compound  space group  case  functional  remark  result
C$_{16}$H$_{12}$F$_{2}$N$_{2}$O$_{2}$  P$\bar{1}$  -  r2SCAN+rVV10  -  electrons per atom (filled shells, N 2p) 3.8; band centre from the valence band top (filled shells, N 2p) -4.68 eV; electrons per atom (filled shells, F 2p) 5.3; band centre from the valence band top (filled shells, F 2p) -6.30 eV
RhTeS2  C2/m  +0.8% biaxial strain in the (001) plane  r2SCAN+SOC  -  volume 21.5 Å³ per atom
CuPt-ordered In$_{2}$AsP  -  for T = 600 K  r2SCAN+rVV10  -  lattice thermal conductivity 12 W/(m K); isotopically pure lattice thermal conductivity 12 W/(m K); lattice thermal conductivity in 100 nm grains 4.8 W/(m K); lattice thermal diffusivity 7.9 mm²/s; isochoric heat capacity 1.52 MJ/(m³ K); heat capacity weighted anharmonic linewidth percent of frequency 1.9
intermetallic Sc$_{3}$InAl  Cmcm  -  r2SCAN  -  density 4.24 g/cm³
Hf2TiSe3S3  P1  -  PET-MAD-S 1.6 (machine-learned potential)  doubtful: it includes the strain energy of another functional's geometry  formation energy -1.59 eV per atom
In0.25Al0.4375Ga0.3125N/GaN on GaN(0001)  -  -  HSE06 with spin–orbit coupling  -  computed second layer's gap 3.223 eV
BaGeF6  R-3m  holes  r2SCAN with spin–orbit coupling  -  highest power factor over relaxation time (300 K) 8.8 ×10¹⁰ W/(m K² s); highest power factor over relaxation time (600 K) 19 ×10¹⁰ W/(m K² s); highest power factor over relaxation time (900 K) 23 ×10¹⁰ W/(m K² s)
α-GaPO4  P3121  interstitial Ga  HSE06  -  transition level above valence band (+3/+1) 2.54 eV; transition level below conduction band (+3/+1) 4.14 eV
thorium hafnium copper oxide Th$_{2}$Hf$_{2}$Cu$_{2}$O  I4/mmm  -  r2SCAN  -  mass that the first step takes up as Mg 1.3 %
intermetallic Ta$_{3}$WCo$_{2}$  Fmm2  (001) in-plane biaxial strain of +1.5%  PBEsol  -  lowest optical phonon at the zone centre (negative if imaginary) 85.28 cm⁻¹
Cd$_{5}$S$_{3}$SeTe  R3m  -  r2SCANh  -  volume 27.7 Å³ per atom
intermetallic FeCuSn$_{4}$  I4/mcm  -  r2SCAN with spin–orbit coupling  -  magnetic anisotropy constant 0.55 MJ/m³; magnetic anisotropy energy 0.42 meV per magnetic atom